1. Hf₃Ni₈Cu in R3m, no. 160: DFT (r2SCAN) electric field gradient V_zz at Cu -0.04 ×10²¹ V/m², EFG asymmetry (Cu) 0.00, Cu quadrupolar coupling constant C_Q (absolute value) 0.214 MHz, max. NQR freq. (Cu) 0.107 MHz
2. Cu₄Au in C2/m, no. 12: DFT (r2SCAN) computed band gap 0.0 eV
3. GaAs0.875P0.125/MgS0.9375Te0.0625 on Ge(110): HSE06 + SOC (remark: this method failed a lab check: barrier for electrons) conduction band discontinuity ΔE_c (positive if higher in MgS₀.₉₃₇₅Te₀.₀₆₂₅) 0.451 eV
4. N₂TeS₂ in C2/m, no. 12: r2SCAN and r2SCAN+rVV10 high-frequency dielectric constant 8.60, index of refraction 2.93, birefringence Δn 1.659, below-bandgap Fresnel reflectance 0.241, optical polarizability 20.1 Å³ per formula unit, highest polar LO phonon frequency 308 cm^-1
5. Gd2P3N7 in P-421m: DFT (r2SCAN) separation of the two highest valence bands in the VBM spin channel 0.03 eV
6. CsSrTaO₄ in P2₁/m, no. 11: hybrid DFT (HSE06) computed direct band gap 5.61 eV, computed electronic band gap E_g with SOC included 5.57 eV, computed minimum direct band gap with spin-orbit coupling 5.60 eV
7. TaNbMo₂ in P4/mmm, no. 123: DFT (r2SCAN) volume-normalised absorption cross-section of a small spherical particle in water over 400–700 nm 12 μm²/μm³, volume-normalised absorption cross-section of a small spherical particle in water over 700–1350 nm 4.0 μm²/μm³
8. Sc4Pt4BiSb3 in P-43m: DFT (r2SCAN) incompressibility 120 GPa
9. BaFePuO₆ in P3̄1c, no. 163: r2SCAN+U absolute difference between majority- and minority-spin VBM energies 0.33 eV, opposite-spin CBM relative to the overall CBM 0.20 eV
10. Rb7Au5O2 in Immm, N substituting for O, 1 in 4: MS-PBEl M_tot per cell 1 μ_B, largest local magnetic moment (spin contribution) 0.491 μ_B
11. Sr₄PdTi₃O₁₂ in P1̄, no. 2: DFT (r2SCAN) E above hull 0.0 meV atom⁻¹, cohesion energy 5.97 eV atom⁻¹, mass density 5.51 g/cm³
12. SiH₈ in I4̄m2, no. 119: PET-OMAD-S+D3(BJ) (machine-learned potential) (remark: without LO-TO splitting) highest-frequency Γ mode without LO–TO splitting 4105 cm^-1
13. TaSe₃ (tantalum triselenide) in P2₁/m, no. 11, hole-type charge carriers: HSE06 + SOC thermopower at 300 K for a doping level of 1e+18 cm⁻³ 40 μV/K, thermopower at 300 K for a doping level of 1e+19 cm⁻³ 51 μV/K, thermopower at 300 K for a doping level of 1e+20 cm⁻³ 111 μV/K, thermopower at 300 K for a doping level of 1e+21 cm⁻³ 38 μV/K
14. Ta₃Ge in P4₂/n, no. 86: DFT (r2SCAN) C11 307 GPa, C12 191 GPa, C13 152 GPa, C33 319 GPa, C44 85.9 GPa, C66 105 GPa
15. BaScLiSSe₂ in Cmcm, no. 63, (100) biaxial strain, ε = +2%: DFT (r2SCAN) volume per atom 24 Å3/atom
16. MgZnS₂ in Pmc2₁, no. 26, antisite Zn on the S sublattice (Zn_{S}), site 2a: 0 0.17 0.39: r2SCAN with HSE06 band edges (remark: further charges may be stable) zero-phonon energy for hole capture at a centre of charge +1 2.01 eV, Franck–Condon shift for hole capture at charge +1 0.65 eV, average phonon energy for hole capture in charge state +1 24 meV, HR factor S, lower limit (h⁺ capture, charge state +1) 26.6, classical nonradiative hole-trapping barrier (defect charge +1 before capture) 0.70 eV, vertical emission energy for radiative hole capture by the +1 state 1.35 eV
17. Na2ZnB2O5 in C2/c: DFT (r2SCAN) electric field gradient V_zz at Na -1.64 ×10²¹ V/m², EFG asymmetry (Na) 0.84, Na quadrupolar coupling constant C_Q (absolute value) 4.13 MHz, max. NQR freq. (Na) 2.29 MHz, electric field gradient V_zz at Zn 1.84 ×10²¹ V/m², EFG asymmetry (Zn) 0.20
18. LaGeP₂ in P1, no. 1: r2SCAN+rVV10 mass density 5.08 g/cm³, energy above the lowest-energy combination of other phases 59 meV atom⁻¹
19. C₁₁H₁₈F₃NO₃ in P2₁/m, no. 11: r2SCAN+rVV10 occupation n_2p per N atom 3.7, centre of gravity of the occupied N 2p states with respect to the top of the valence band -6.81 eV, occupation n_2p per F atom 5.1, centre of gravity of the occupied F 2p states with respect to the top of the valence band -5.76 eV
20. La2CuPtO6 in C2/m: DFT (r2SCAN) C46 -20.5 GPa
21. InGaS₂ in P2₁/m, no. 11, (010) biaxial strain, ε = +1.6%: DFT-PBEsol min. optical phonon freq. at Γ (imag. as negative) 37.02 cm^-1
22. tetragonal MgGeP₂(001) with a cubic ZnSe(100) overlayer: r2SCAN+rVV10 (remark: not checked against measurements) valence band discontinuity ΔE_v (positive if higher in ZnSe) 0.18 eV, conduction band discontinuity ΔE_c (positive if higher in ZnSe) 0.27 eV
23. SrCl₂·6H₂O in P321, no. 150: r2SCAN+rVV10 in-plane (ab) hole effective mass 23 m_0, effective hole mass along the crystallographic c axis 1.1 m_0
24. CrV₂O₆ in P4₂/mnm, no. 136: r2SCAN+U occupation n_3d per Cr atom 4.0, E_F-referenced center of mass of the occupied Cr 3d partial DOS -3.41 eV, occupation n_3d per V atom 2.9, E_F-referenced center of mass of the occupied V 3d partial DOS -4.60 eV, occupation n_2p per O atom 4.9, E_F-referenced center of mass of the occupied O 2p partial DOS -4.47 eV